DFT results

r2SCAN meta-GGA predicts that Bi-doped Cu9Ga4 (Bi on 3/16 Ga sites) (remark: it fails the test of stability) has a relative volume change upon formation from the pure elements of -10.3 %, a heat of formation of -0.0251 eV/atom and an energy above competing phases of 0.070 eV/atom. r2SCAN meta-GGA gives Cr3RhN (space group Pm-3m) an energy above hull (E_hull) of 69 meV atom⁻¹, an atomization energy per atom of 4.47 eV per atom, a D(EF) of 0.74 per eV per atom, a bare electronic specific heat coefficient γ of 8.65 mJ/(mol K²) and a crystallographic density Dx of 7.48 g/cm³. PET-OMAD-S (machine-learned potential) gives C3Si2Ti (space group P3m1) a S_298.15 of 68.64 J/(mol K). r2SCAN meta-GGA gives intermetallic Fe2Pd4Pt (space group Immm) an energy above hull (E_hull) of 108 meV atom⁻¹, an atomization energy per atom of 4.58 eV per atom, a D(EF) of 0.63 per eV per atom, a bare electronic specific heat coefficient γ of 10.43 mJ/(mol K²), a crystallographic density Dx of 11.88 g/cm³ and a ΔEf with SOC of -0.092 eV per atom. r2SCAN meta-GGA predicts that the zirconium gallium germanide Zr4GaGe3 (space group Pm) has an energy above hull (E_hull) of 0.0 meV atom⁻¹, an atomization energy per atom of 5.52 eV per atom, a D(EF) of 0.42 per eV per atom, a bare electronic specific heat coefficient γ of 8.00 mJ/(mol K²) and a crystallographic density Dx of 7.18 g/cm³. r2SCAN meta-GGA predicts that the barium gold zinc phosphide Ba3Au2Zn2P4 (space group P-3m1) has an energy above hull (E_hull) of 40 meV atom⁻¹, an atomization energy per atom of 3.59 eV per atom, a D(EF) of 0.11 per eV per atom, a bare electronic specific heat coefficient γ of 2.8 mJ/(mol K²), a crystallographic density Dx of 6.57 g/cm³ and a ΔEf with SOC of -0.919 eV per atom. PBEsol+DMFT predicts that intermetallic Ta2NbW5 (space group Fmm2) has a Sommerfeld coefficient of 8.024 mJ/(mol K²). r2SCAN+rVV10, harmonic gives the bismuth aluminum selenide BiAl2Se4 (space group P4/nnc) a highest phonon frequency from r2SCAN with van der Waals corrections of 449 cm-1, a r2SCAN vibrational entropy at 298 K of 247.1 J/(mol K) and a phonon ω_min (r2SCAN, negative if imaginary, else 0) of 0 cm-1. PBEsol+DMFT gives the zirconium molybdenum silicide Zr2MoSi2 (space group P4/mbm) a Sommerfeld coefficient of 3.875 mJ/(mol K²). r2SCAN meta-GGA gives intermetallic Hf2NiZn3 (space group Pmm2) an energy above hull (E_hull) of 63 meV atom⁻¹, an atomization energy per atom of 3.93 eV per atom, a D(EF) of 0.73 per eV per atom, a bare electronic specific heat coefficient γ of 10.38 mJ/(mol K²), a crystallographic density Dx of 10.64 g/cm³ and a ΔEf with SOC of -0.301 eV per atom. PBEsol+DMFT predicts that the (11-20) surface of tantalum chromium aluminum carbide TaCrAlC (space group P-6m2) (t_film = 4.5 Å) has a Sommerfeld coefficient of 7.664 mJ/(mol K²). r2SCAN meta-GGA predicts that La2PtZnIn (space group P21/m) has an energy above hull (E_hull) of 54 meV atom⁻¹, an atomization energy per atom of 4.30 eV per atom, a D(EF) of 0.56 per eV per atom, a bare electronic specific heat coefficient γ of 6.60 mJ/(mol K²), a crystallographic density Dx of 8.33 g/cm³ and a ΔEf with SOC of -0.807 eV per atom.